DFT results

With DFT (r2SCAN), we obtain for the Sr-Pt compound SrPt3 (R-3m, #166) an interband ε_2 averaged over 800–2500 nm of 44.
With DFT (r2SCAN), we obtain for MgAg2Au8 (C2/m) an interband ε_2 averaged over 800–2500 nm of 41.